DFT results

| Compound | Symmetry | Theory | Result |
|---|---|---|---|
| Zr2Se3 | R-3, rhombohedral | PET-MAD-S 1.6 (machine-learned potential) | cell volume V (hexagonal axes) 718.0 Å³; number of atoms in the cell 30 |
| Ti8CN3 | C222 | PET-OMAD-S (machine-learned potential) | unit cell volume (Z = 2) 300.7 Å³ |
| Na3BiSe4 | I-42m | r²SCAN | volume of the unit cell (Z = 2) 540.9 Å³ |
| Sn5S2Se4Te4 | P3m1, trigonal | rev-vdW-DF2 | unit cell volume 413.9 Å³; number of formula units Z 1 |
| CaCu2Al9 | I41/amd, tetragonal | r²SCAN | unit cell volume 802.1 Å³; number of atoms in the cell 48 |
| W2OsB | Pnma, orthorhombic | GGA-PBE | volume of the conventional unit cell 209.3 Å³; number of formula units Z 4 |
| SnGeSi4N8 | Pm, monoclinic | r²SCAN | cell volume (14 atoms) 163.0 Å³ |
| trirutile Al2TeO6 | - | HSE | unit cell volume 172.3 Å³; number of atoms in the cell 18; volume per atom 9.570 Å³ |
| La3Ac2Ni6Si6 | I4/mmm, tetragonal | r²SCAN+rVV10 | unit cell volume (34 atoms) 663.3 Å³; volume per atom 19.51 Å³ |
| SrGe2Bi | P4/mmm, tetragonal | vdW-DF3-opt1 | cell volume V 100.1 Å³; number of atoms in the cell 4 |
| FeTaO4 | F222 | GGA-PBEsol | conventional cell volume (24 atoms) 292.8 Å³ |
| NaLi2LaBi2 | P-3m1 | PET-OMAD-S (machine-learned potential) | conventional cell volume (6 atoms) 152.0 Å³; volume per atom 25.33 Å³ |
| AgMg3InS5 | C2/m, monoclinic | r²SCAN | volume of the conventional unit cell (40 atoms) 745.6 Å³ |
| AgCoNI3 | P-31m, trigonal | r²SCAN+U+rVV10 | conventional cell volume 446.8 Å³; number of atoms in the cell 12; volume per atom 37.23 Å³ |
| Ti2CuIn | P4/mmm | PET-OMat-S (machine-learned potential) | conventional cell volume (4 atoms) 67.16 Å³ |
| YAuTe2 | P3m1 | r²SCAN+rVV10 | cell volume V 121.5 Å³; number of atoms in the cell 4 |
| Y2C2Te | C2/m, monoclinic | r²SCAN | conventional cell volume 199.4 Å³; number of formula units Z 2; volume per atom 19.94 Å³ |
| zinc-blende aluminum phosphide | - | GGA-PBE | unit cell volume (Z = 4) 166.9 Å³ |
| RbAlBiH | P3m1, trigonal | HSE | conventional cell volume 113.4 Å³; number of atoms in the cell 4; volume per atom 28.35 Å³ |
| SrBiSb | P21/m, monoclinic | r²SCAN+rVV10 | unit cell volume 195.9 Å³; number of atoms in the cell 6 |
| NaCl-type strontium sulfide | - | AM05 | volume of the conventional unit cell 216.4 Å³; number of atoms in the cell 8 |
| Ga3MoO6 | Cm, monoclinic | r²SCAN+U | unit cell volume (Z = 2) 225.0 Å³ |
| Mg5NbO6 | C2/m, monoclinic | GGA-PBEsol | unit cell volume (24 atoms) 235.1 Å³ |
| Hf3Co2Au3 | P-62m, hexagonal | r²SCAN | conventional cell volume 134.9 Å³; number of atoms in the cell 8; volume per atom 16.86 Å³ |
| La3Ru7 | P63/mcm, hexagonal | r²SCAN | cell volume V (Z = 2) 397.2 Å³; volume per atom 19.86 Å³ |
| WSTe | P-6m2, hexagonal | PBE+D3(BJ) | unit cell volume (Z = 2) 122.7 Å³ |
| Ir3PtCu2 | P4mm, tetragonal | GGA-PBEsol | cell volume V 80.38 Å³; number of formula units Z 1 |
| Ir2In5 | C2/c, monoclinic | r²SCAN | cell volume V 578.5 Å³; number of atoms in the cell 28; volume per atom 20.66 Å³ |
| Cd5Ir6Al | Immm, orthorhombic | HISS | volume of the conventional unit cell 380.3 Å³; number of atoms in the cell 24; volume per atom 15.85 Å³ |
| sodium manganese dioxide | P2/c, monoclinic | PET-OMat-S (machine-learned potential) | unit cell volume (Z = 2) 91.00 Å³; volume per atom 11.37 Å³ |
| B2 ScRu | Pm-3m, cubic | GGA-PBE | volume of the conventional unit cell 33.09 Å³; number of formula units Z 1; volume per atom 16.55 Å³ |
| stibnite antimony trisulfide | - | rev-vdW-DF2 | unit cell volume 484.7 Å³; number of formula units Z 4 |